First-principles data

r2SCAN predicts that ordered Ni₂Ge₀.₅Si₀.₅ in Pmc2₁ has a volume of the conventional unit cell of 133.4 Å³ and a number of atoms in the cell of 12.
MACE-MPA-0 (machine-learned potential) gives ScAlB₂N₄ in Pm a volume of the conventional unit cell (8 atoms) of 69.78 Å³.
r2SCAN predicts that Na₃Fe₂O₄ in C2/c has a volume of the conventional unit cell (Z = 4) of 451.8 Å³.
r2SCAN predicts that Ta₅Ge in C2/m has a volume of the conventional unit cell of 210.8 Å³ and a number of formula units Z of 2.
HSE06 predicts that Fe₂Al₃Sn in Fd3̄m has a volume of the conventional unit cell (96 atoms) of 1386 Å³.
MACE-MPA-0 (machine-learned potential) gives Ca8Mg5Zn in Cmmm a volume of the conventional unit cell of 900.5 Å³ and a number of formula units Z of 2.
r2SCAN+SOC gives BaSc₂S₃ in P3̄m1 a volume of the conventional unit cell of 129.0 Å³ and a number of atoms in the cell of 6.
WC predicts that Cd₄S₃Te in Pmm2 has a volume of the conventional unit cell of 216.1 Å³ and a number of formula units Z of 1.
LDA gives ZrIr₄Ga in F4̄3m a volume of the conventional unit cell (24 atoms) of 378.3 Å³.
PBE gives tetragonal VIr a volume of the conventional unit cell (2 atoms) of 27.82 Å³ and a volume per atom of 13.91 Å³.
PET-MAD-S 1.6 (machine-learned potential) gives RuPb₂ in I4/mcm a volume of the conventional unit cell (Z = 4) of 264.9 Å³.
r2SCAN gives La₂WO₆ in Pmn2₁ a volume of the conventional unit cell of 814.9 Å³, a number of formula units Z of 6 and a volume per atom of 15.09 Å³.
r2SCAN predicts that Ba₃Si₅ in P6̄2m has a volume of the conventional unit cell (8 atoms) of 229.3 Å³.
TPSS gives InGaAl₂P₄ in Amm2 a volume of the conventional unit cell of 351.4 Å³ and a number of atoms in the cell of 16.
vdW-DF3-opt2 predicts that α-beryllium dibromide has a volume of the conventional unit cell of 308.6 Å³ and a number of atoms in the cell of 12.
PBEsol predicts that NbNiSn in P6₃/mmc has a volume of the conventional unit cell of 96.01 Å³ and a number of formula units Z of 2.
r2SCAN gives Sc₃AsTe₂ in C2/c a volume of the conventional unit cell (Z = 4) of 571.7 Å³.
r2SCAN predicts that Cu8Zn2Al in C2/m has a volume of the conventional unit cell of 264.4 Å³ and a number of formula units Z of 2.
CHGNet 0.3.0 (machine-learned potential) gives silver metaniobate (AgNbO₃) in R3̄c a volume of the conventional unit cell (hexagonal axes) of 378.3 Å³, a number of atoms in the cell of 30 and a volume per atom of 12.61 Å³.
PBEsol predicts that NbCoAl5 in P4/mmm has a volume of the conventional unit cell (7 atoms) of 105.7 Å³.
PBEsol gives Ag₂ZnSnS₃Te in Cm a volume of the conventional unit cell of 385.5 Å³ and a number of atoms in the cell of 16.
r2SCAN predicts that TaPd₈ in I4/mmm has a volume of the conventional unit cell of 270.5 Å³ and a number of formula units Z of 2.
r2SCAN predicts that BaPb(BO₃)₂ in R3̄ has a volume of the conventional unit cell (hexagonal axes, Z = 3) of 411.9 Å³ and a volume per atom of 13.73 Å³.
r2SCAN+D3(BJ) predicts that Ge₃S₄Se₂ in P3m1 has a volume of the conventional unit cell (9 atoms) of 186.8 Å³.